Computed values

[DFT-PBEsol] MgCdSe2 (Cm): Hill-averaged shear modulus GH = 15.14 GPa, polycrystalline Young's modulus (Hill) = 41.25 GPa, Poisson's ratio νH in the Hill approximation = 0.363, speed of sound (longitudinal, polycrystalline) = 3.941 km/s, polycrystalline transverse sound velocity = 1.829 km/s, Debye temperature from elastic wave velocities = 204.3 K
[MACE-MPA-0 (machine-learned potential)] CuAg7 (Fm-3m): Hill-averaged shear modulus GH = 27.86 GPa, polycrystalline Young's modulus (Hill) = 75.49 GPa, single-crystal elastic constant C11 = 105.8 GPa, single-crystal elastic constant C12 = 76.94 GPa, single-crystal elastic constant C44 = 43.22 GPa, Poisson's ratio νH in the Hill approximation = 0.355
[PET-MAD-S 1.6 (machine-learned potential)] orthorhombic In3AuAl2Sb6 (Pmm2): Hill-averaged shear modulus GH = 15.51 GPa, polycrystalline Young's modulus (Hill) = 42.05 GPa, Poisson's ratio νH in the Hill approximation = 0.355, speed of sound (longitudinal, polycrystalline) = 3.473 km/s, polycrystalline transverse sound velocity = 1.646 km/s, Debye temperature from elastic wave velocities = 173.6 K
[PET-OMAD-S (machine-learned potential)] tetragonal GaAl4N2P3 (I-4m2): Hill-averaged shear modulus GH = 53.59 GPa, polycrystalline Young's modulus (Hill) = 138.7 GPa, single-crystal elastic constant C11 = 197.0 GPa, single-crystal elastic constant C12 = 56.97 GPa, single-crystal elastic constant C13 = 93.19 GPa, single-crystal elastic constant C33 = 133.9 GPa
[PET-MAD-S 1.6 (machine-learned potential)] cubic Sc3ZnN (Pm-3m): Hill-averaged shear modulus GH = 87.80 GPa, polycrystalline Young's modulus (Hill) = 211.6 GPa, single-crystal elastic constant C11 = 235.2 GPa, single-crystal elastic constant C12 = 61.68 GPa, single-crystal elastic constant C44 = 88.50 GPa, Poisson's ratio νH in the Hill approximation = 0.205
[Stillinger-Weber (force field)] trigonal Hg4Zn2S3Te3 (P3m1): Hill-averaged shear modulus GH = 20.06 GPa, polycrystalline Young's modulus (Hill) = 53.97 GPa, single-crystal elastic constant C11 = 84.04 GPa, single-crystal elastic constant C12 = 44.23 GPa, single-crystal elastic constant C13 = 43.15 GPa, single-crystal elastic constant C33 = 95.16 GPa
[MACE-MPA-0 (machine-learned potential)] monoclinic MnNi4Si5Ge (Cm): Hill-averaged shear modulus GH = 50.76 GPa, polycrystalline Young's modulus (Hill) = 135.0 GPa, ω_max(Γ) of the simulation cell = 439.1 cm-1, mixing energy relative to MnNi4Ge6 and MnNi4Si6 in the I-42m structure = 4.247 meV/atom, Poisson's ratio νH in the Hill approximation = 0.330, speed of sound (longitudinal, polycrystalline) = 6.029 km/s
[SevenNet-l3i5 (machine-learned potential)] U2SOTe2 (P21/m), 2 + 2 superlattice: Hill-averaged shear modulus GH = 24.82 GPa, polycrystalline Young's modulus (Hill) = 65.15 GPa, Poisson's ratio νH in the Hill approximation = 0.313, speed of sound (longitudinal, polycrystalline) = 3.167 km/s, polycrystalline transverse sound velocity = 1.654 km/s, Debye temperature from elastic wave velocities = 191.6 K